| Crystal | Space group | Case | Functional | Remark | Result |
|---|---|---|---|---|---|
| triclinic C10H10Br8N2Sn | No. 2 | - | r2SCAN+rVV10 | - | average N Bader charge -1.34 e; average H Bader charge 0.21 e; average Sn Bader charge 1.81 e; average C Bader charge 0.20 e; average Br Bader charge -0.41 e |
| monoclinic C12H6N4O2Zn | No. 7 | electrons as charge carriers | r2SCAN with spin–orbit coupling | The electrons are so heavy that they may hop rather than move in bands, which the calculation assumes | 600 K Seebeck coefficient when doped to 1e+18 carriers per cubic centimeter -740 μV/K; 600 K Seebeck coefficient when doped to 1e+19 carriers per cubic centimeter -541 μV/K; 600 K Seebeck coefficient when doped to 1e+20 carriers per cubic centimeter -342 μV/K; 600 K Seebeck coefficient when doped to 1e+21 carriers per cubic centimeter -135 μV/K |
| tetragonal Ga2Au2Y | No. 139 | - | r²SCAN | - | quadrupole asymmetry parameter for yttrium 0.00; principal EFG component V_zz at the Ga site 0.56 ×10²¹ V/m²; quadrupole asymmetry parameter for gallium 0.00; modulus of the gallium nuclear quadrupole coupling e²Qq/h 2.32 MHz; Ga NQR frequency ν_NQR (highest line) 1.16 MHz |
| monoclinic VNbO4 | No. 12 | - | r2SCAN+U and HSE06 | - | highest longitudinal-optic (LO) polar mode frequency 964 cm⁻¹ |
| rhombohedral Zr3BN | No. 148 | - | r²SCAN | - | density of states within about 0.2 eV of the Fermi energy 0.667 states/eV per atom |
| Sr2AuN | R-3m | - | r²SCAN | - | highest phonon frequency ω_max 428 cm⁻¹; highest longitudinal-optic mode frequency at the Brillouin zone centre 426 cm⁻¹; ⟨ω_ph⟩ 153 cm⁻¹; Debye temperature from the first moment of the phonon density of states 293 K; max. phononic bandgap width 56 cm⁻¹; phonon zero-point energy E_ZP 28.4 meV/atom |
| monoclinic Si2TeSe3 | No. 8 | - | r2SCAN+rVV10 | - | D_calc 3.88 g/cm3 |
| Zn6SSe4Te | P3m1 | - | HSE06@PBE | - | calculated band gap 1.3 eV |
| trigonal RhLiCs2Br6 | No. 164 | - | r2SCAN+rVV10 | - | hole effective mass in the ab plane 5.1 m0; m_h* along c 2.6 m0 |
| monoclinic RhAuTe4 | No. 10 | - | r2SCAN+rVV10 | metallic, and in good metals electrons carry most of the heat | bulk-to-shear modulus ratio 1.36; longitudinal sound velocity 3.09 km/s; transverse acoustic velocity 1.89 km/s; average speed of sound 2.08 km/s; Debye characteristic temperature 208 K; amorphous limit of the lattice thermal conductivity 0.43 W/m·K |
| tetragonal CdO | No. 140 | at a temperature of 300 K | r²SCAN | - | a-axis κ_ph within one 100 nm crystallite 3.2 W/m·K; b-axis lattice thermal conductivity of a single 100 nm grain 3.2 W/m·K; intragranular κ_lat along the c axis (grain size 100 nm) 6.6 W/m·K |
| triclinic PbNa4O4 | No. 2 | self-localized hole | r²SCAN | - | energy gain of the trapped state over the delocalized state 0.72 eV; level position above the VBM 1.77 eV; lattice deformation energy 1.05 eV |